DFT results

Within HSE06, Ag2BiCl6 (space group P4_2/mnm, #136) is found to have a maximum absolute site-projected moment within Ag spheres of 0.21 μB and a maximum absolute site-projected moment within Cl spheres of 0.10 μB.